formula, method, remark, result
a-Ta0.7Zn0.3O1.49N0.37/GaN interface, r2SCAN with hybrid band edges, a learned potential made the glass, valence band offset (hole barrier) 0.212 eV
NbNi gate electrode on a-SiO2, r2SCAN with HSE06 band edges, a learned potential made the glass; doubtful, hole Schottky barrier 5.13 eV
amorphous Al0.5Si0.5O1.27N0.32 on GaN, r2SCAN with hybrid band edges, a learned potential made the glass, valence band offset (hole barrier) 0.653 eV
largely disordered Ti3Ni gate electrode on a-ZrO2, r2SCAN with HSE06 band edges, a learned potential made the glass; doubtful, hole Schottky barrier 4.263 eV
crystalline MoNbC2 gate electrode on a-HfO2, r2SCAN with HSE06 band edges, a learned potential made the glass; doubtful, hole Schottky barrier 3.647 eV
Au3Ru on amorphous HfO2, r2SCAN with HSE06 band edges, a learned potential made the glass; doubtful, hole Schottky barrier 3.08 eV
"crystalline IrNi gate electrode on a-HfSiO4, with 7 interfacial O atoms per nm²", r2SCAN with HSE06 band edges, a learned potential made the glass; doubtful, hole Schottky barrier 2.534 eV
a-Hf0.5Sc0.5O1.5N0.17/4H-SiC interface, r2SCAN with hybrid band edges, a learned potential made the glass, valence band offset (hole barrier) 1.504 eV
crystalline IrMo on amorphous Al2O3 with 2 O/nm² between them, r2SCAN with HSE06 band edges, a learned potential made the glass; doubtful, hole Schottky barrier 3.509 eV
GaPb on amorphous ZrO2, r2SCAN with HSE06 band edges, a learned potential made the glass; doubtful, hole Schottky barrier 3.81 eV
"Fm-3m PbS(100) contacted by P213 CoSi(110), coincidence cell 2", r2SCAN+rVV10 with HSE06 band edges, this method failed a lab check: a barrier's change between two metals on one substrate, hole Schottky barrier 0.283 eV
Nb3Ta gate electrode on a-ZrO2, r2SCAN with HSE06 band edges, a learned potential made the glass; doubtful, hole Schottky barrier 3.98 eV
crystalline NiRu on amorphous HfSiO4 with 2 O/nm² between them, r2SCAN with HSE06 band edges, a learned potential made the glass; doubtful, hole Schottky barrier 3.455 eV
"crystalline PdRu gate electrode on a-Al2O3, with 4.5 interfacial O atoms per nm²", r2SCAN with HSE06 band edges, a learned potential made the glass; doubtful, hole Schottky barrier 2.699 eV
a-Sc0.6Hf0.4O1.46N0.16/4H-SiC interface, r2SCAN with hybrid band edges, a learned potential made the glass, valence band offset (hole barrier) 1.77 eV
"crystalline Hf3AlN4 gate electrode on a-ZrO2, with 7 interfacial O atoms per nm²", r2SCAN with HSE06 band edges, a learned potential made the glass; doubtful, hole Schottky barrier 4.019 eV